Simulation summary

orthorhombic Co2Mn3O8 (Pmn21), temperature: 600 K; r²SCAN+U; cubic anharmonic force as a percentage of the harmonic force at classical thermal displacements: 19; percentage share of four-phonon interactions in the scattering of heat-conducting phonons: 8; tunnelling contribution as a percentage of thermal conductivity: 7
tetragonal BaNd2CoS5 (I4/mcm), temperature: 300 K; r2SCAN meta-GGA; cubic anharmonic force as a percentage of the harmonic force at classical thermal displacements: 18; percentage share of four-phonon interactions in the scattering of heat-conducting phonons: 8; tunnelling contribution as a percentage of thermal conductivity: 15
rhombohedral SrLa3Mn3CrO12 (R3), temperature: 600 K; r²SCAN+U; cubic anharmonic force as a percentage of the harmonic force at classical thermal displacements: 21; percentage share of four-phonon interactions in the scattering of heat-conducting phonons: 26; tunnelling contribution as a percentage of thermal conductivity: 59
AgSbTeO6 (P-31c), at 300 K; r2SCAN meta-GGA; cubic anharmonic force as a percentage of the harmonic force at classical thermal displacements: 13; percentage share of four-phonon interactions in the scattering of heat-conducting phonons: 18; tunnelling contribution as a percentage of thermal conductivity: 6
orthorhombic ScNbCo2Bi2 (Pmn21), temperature: 300 K; r2SCAN meta-GGA; cubic anharmonic force as a percentage of the harmonic force at classical thermal displacements: 13; percentage share of four-phonon interactions in the scattering of heat-conducting phonons: 4; tunnelling contribution as a percentage of thermal conductivity: 1
orthorhombic Li2FeSiO4 (Pmn21), temperature: 300 K; r²SCAN+U; cubic anharmonic force as a percentage of the harmonic force at classical thermal displacements: 16; percentage share of four-phonon interactions in the scattering of heat-conducting phonons: 6; tunnelling contribution as a percentage of thermal conductivity: 3
hexagonal CsGdS2 (P63/mmc), temperature: 600 K; r²SCAN+rVV10; cubic anharmonic force as a percentage of the harmonic force at classical thermal displacements: 28; percentage share of four-phonon interactions in the scattering of heat-conducting phonons: 16; tunnelling contribution as a percentage of thermal conductivity: 5
cubic Y3ScO6 (Ia-3), temperature: 600 K; r2SCAN meta-GGA; cubic anharmonic force as a percentage of the harmonic force at classical thermal displacements: 20; percentage share of four-phonon interactions in the scattering of heat-conducting phonons: 4; tunnelling contribution as a percentage of thermal conductivity: 20
orthorhombic PrBS3 (Pna21), temperature: 300 K; r2SCAN meta-GGA; cubic anharmonic force as a percentage of the harmonic force at classical thermal displacements: 16; percentage share of four-phonon interactions in the scattering of heat-conducting phonons: 8; tunnelling contribution as a percentage of thermal conductivity: 12
monoclinic Ba2Sn3S8 (C2/m), temperature: 300 K; r²SCAN+rVV10; cubic anharmonic force as a percentage of the harmonic force at classical thermal displacements: 19; percentage share of four-phonon interactions in the scattering of heat-conducting phonons: 5; tunnelling contribution as a percentage of thermal conductivity: 8
tetragonal TmBi2O4Br (P4/mmm), temperature: 600 K; r2SCAN meta-GGA; cubic anharmonic force as a percentage of the harmonic force at classical thermal displacements: 21; percentage share of four-phonon interactions in the scattering of heat-conducting phonons: 15; tunnelling contribution as a percentage of thermal conductivity: 11
monoclinic KNaV2O6 (C2/c), temperature: 300 K; r2SCAN meta-GGA; cubic anharmonic force as a percentage of the harmonic force at classical thermal displacements: 16; percentage share of four-phonon interactions in the scattering of heat-conducting phonons: 24; tunnelling contribution as a percentage of thermal conductivity: 19